{"compound": "zinc-blende ZnO", "method": "PBEsol", "mean coefficient of linear thermal expansion at T = 300 K [10⁻⁶/K]": 3.121, "mode-averaged Grüneisen parameter at T = 300 K": 0.488, "heat capacity C_p at 300 K [J/(mol K)]": 40.18, "entropy at 298.15 K [J/(mol K)]": 45.28, "lab value": "ZnO (P63mc): Grüneisen parameter 0.81, standard entropy 10.4 cal/(mol K) (298 K, heat capacity integration); ZnO (wurtzite, P63mc): linear thermal expansion coefficient 6.77 10⁻⁶/K, heat capacity 40.2 J/(mol K) (298 K)"}
{"compound": "V3Mo", "space_group": "Fm-3m", "method": "r2SCAN", "distance to the convex hull [meV per atom]": 14, "atomisation energy per atom [eV per atom]": 4.98, "density of states at the Fermi level [per eV per atom]": 1.31, "Sommerfeld constant without mass enhancement [mJ/(mol K²)]": 12.32, "ρ_calc [g/cm3]": 7.42}